crystal, space group, system, method, remark, result
C₆H₃Cl₂NO₂, P2₁/m, -, r2SCAN+D3(BJ), doubtful, hole mass (harmonic mean over directions) 4.589 m_e
Co₂Lu₂O₇, I4₁/a, -, r2SCAN+U, -, "electrons per atom (filled shells, O 2p) 4.9; band centre from the valence band top (filled shells, O 2p) -2.73 eV"
LiBaPO4, P31c, -, r2SCAN shifted to the HSE06 gap, -, refractive index at 589 nm (across c) 1.64; refractive index at 589 nm (along c) 1.66
C₁₃H₁₀N₄O₅, C2, -, rVV10, doubtful, mean electron mass 3.79 m_e
CuIn₃P₂Te₂, P4̄m2, at a temperature of 600 K, r2SCAN+rVV10, -, frequency below which heat is carried in 100 nm grains (50%) 51 cm-1; frequency below which heat is carried in 100 nm grains (90%) 96 cm-1
YPoBr, Pmmn, -, r2SCAN+rVV10, -, hole density of states mass 0.80 m_e; effective density of valence states at 300 K 1.8e+19 per cm³; distance to the next valence band 0.73 eV
Mo₃TiV₄, P4/mmm, -, DFT-r2SCAN, -, permittivity at 633 nm (ε1) -0.19; permittivity at 633 nm (ε2) 28
Ca₂LaO₆Ru, P1̄, at a temperature of 600 K, DFT-r2SCAN, -, lattice thermal conductivity within one 100 nm grain (a) 1.4 W/(m K); lattice thermal conductivity within one 100 nm grain (b) 1.4 W/(m K); lattice thermal conductivity within one 100 nm grain (c) 1.6 W/(m K)